Computed values

[PBEsol] NbHfCaNaO6 (space group F-43m), on the lattice of NaSrHfNbO6: electron effective mass = 0.48 m_0
[r²SCAN+rVV10] AgCuBa2As2 (space group P-6m2): electron effective mass = 0.50 m_0
[HSE12s] HfTeH2 (space group R3m): electron effective mass = 0.27 m_0
[LDA] C23H6F10O2S2 (space group P-1), at 1 GPa (remark: doubtful): electron effective mass = 5.83 m_0
[PBEsol] PbRb2Br2I2 (space group I4/mmm): electron effective mass = 0.24 m_0
[MGGAC] MoNb2O8 (space group Cmm2), +3% biaxial strain in the (001) plane (remark: doubtful): electron effective mass = 2.50 m_0
[r²SCAN+D4] AgNa2Br3 (space group Immm): electron effective mass = 0.32 m_0
[rMS-RPBEl] Li3PSe4 (space group Pmn21), -1.6% biaxial strain in the (010) plane (remark: doubtful): electron effective mass = 0.69 m_0
[BEEF-vdW] chalcopyrite ZnGeN2: electron effective mass = 0.16 m_0
[r²SCAN] RuOF3 (space group P212121): electron effective mass = 9.10 m_0
[MGGAC] C12F8N4O2 (space group C2/m) (remark: doubtful): electron effective mass = 5.01 m_0
[r²SCAN] InHf2(PO4)3 (space group R-3c): electron effective mass = 3.00 m_0